{"formula": "hexagonal bismuth oxide (Bi₃O)", "sg": "P6₃/mcm, No. 193", "xc": "HSE12s+SOC", "cell volume V [Å³]": 192.6, "number of formula units Z": 2, "volume per atom [Å³]": 24.07}
{"formula": "monoclinic cesium sodium sulfide (CsNa₃S₂)", "sg": "C2/m, No. 12", "xc": "PBEsol+D3(BJ)", "cell volume V [Å³]": 637.5, "number of formula units Z": 4}
{"formula": "triclinic cesium copper palladium sulfide (Cs₄Cu₂PdS₆)", "sg": "P1̄, No. 2", "xc": "r2SCAN", "cell volume V (13 atoms) [Å³]": 383.0, "volume per atom [Å³]": 29.46}
{"formula": "orthorhombic cesium manganese tin selenide (Cs₂MnSnSe₄)", "sg": "Fddd, No. 70", "xc": "r2SCAN+rVV10", "cell volume V (Z = 8) [Å³]": 2238}
{"formula": "AuIn2", "sg": "Fm-3m", "xc": "r2SCAN+SOC", "cell volume V [Å³]": 281.3, "number of formula units Z": 4, "volume per atom [Å³]": 23.44}
{"formula": "trigonal lithium iridium telluride (LiIrTe₂)", "sg": "P3̄m1, No. 164", "xc": "BEEF-vdW", "cell volume V [Å³]": 89.06, "number of formula units Z": 1}
{"formula": "tetragonal Rb₃In₁₀ intermetallic", "sg": "I4/mmm, No. 139", "xc": "r2SCAN+rVV10", "cell volume V (Z = 2) [Å³]": 858.5}
{"formula": "orthorhombic MoFe intermetallic", "sg": "Cmme, No. 67", "xc": "PBEsol", "cell volume V (8 atoms) [Å³]": 106.2}
{"formula": "tetragonal Y₂GeMoO₈", "sg": "I4̄, No. 82", "xc": "PBEsol", "cell volume V (24 atoms) [Å³]": 282.1}
{"formula": "orthorhombic titanium vanadium germanide (Ti₂VGe₆)", "sg": "C222, No. 21", "xc": "r2SCAN", "cell volume V (Z = 2) [Å³]": 275.4, "volume per atom [Å³]": 15.30}
{"formula": "orthorhombic Li₄GeO₄", "sg": "Cmcm, No. 63", "xc": "r2SCAN", "cell volume V (Z = 4) [Å³]": 342.0, "volume per atom [Å³]": 9.500}
{"formula": "Mg2GaAl3O8", "sg": "Cm", "xc": "MACE-MPA-0 (machine-learned potential)", "cell volume V (28 atoms) [Å³]": 289.4, "volume per atom [Å³]": 10.34}
{"formula": "alpha-Co₂P₂O₇", "sg": "P2₁/c, No. 14", "xc": "r2SCAN+U", "cell volume V (44 atoms) [Å³]": 487.1}
{"formula": "rhombohedral gallium scandium oxide (GaScO₃)", "sg": "R3c, No. 161", "xc": "r2SCAN", "cell volume V (hexagonal axes, Z = 6) [Å³]": 318.0}
{"formula": "monoclinic strontium calcium oxide (SrCa₅O₆)", "sg": "C2/m, No. 12", "xc": "r2SCAN", "cell volume V [Å³]": 344.4, "number of formula units Z": 2}
{"formula": "monoclinic barium rhodium oxide (Ba₃RhO₆)", "sg": "C2/m, No. 12", "xc": "r2SCAN", "remark": "not the ground state", "cell volume V [Å³]": 333.5, "number of atoms in the cell": 20, "volume per atom [Å³]": 16.68}
{"formula": "rhombohedral CaGeN₂", "sg": "R3̄m, No. 166", "xc": "r2SCAN+rVV10", "cell volume V (hexagonal axes) [Å³]": 133.7, "number of atoms in the cell": 12}
{"formula": "orthorhombic In₃Al₂As₂Sb₃", "sg": "Imm2, No. 44", "xc": "LDA", "cell volume V [Å³]": 580.1, "number of formula units Z": 2}
{"formula": "Cu2MgGeS2Se2", "sg": "C2", "xc": "r2SCAN", "cell volume V (16 atoms) [Å³]": 333.4, "volume per atom [Å³]": 20.84}
{"formula": "C40 WAl₂", "xc": "HSE06", "cell volume V (Z = 3) [Å³]": 136.6, "volume per atom [Å³]": 15.18}
{"formula": "monoclinic BiVO4", "sg": "C2/c", "xc": "PBE", "cell volume V (24 atoms) [Å³]": 305.6}
{"formula": "hexagonal LiBC", "sg": "P6₃/mmc, No. 194", "xc": "r2SCAN+rVV10", "cell volume V (6 atoms) [Å³]": 45.30}
{"formula": "rhombohedral KBaYB₆O₁₂", "sg": "R3, No. 146", "xc": "r2SCAN", "cell volume V (hexagonal axes) [Å³]": 786.9, "number of formula units Z": 3}
{"formula": "orthorhombic ScHf₂Nb intermetallic", "sg": "Pmm2, No. 25", "xc": "MACE-MPA-0 (machine-learned potential)", "cell volume V (4 atoms) [Å³]": 85.43, "volume per atom [Å³]": 21.36}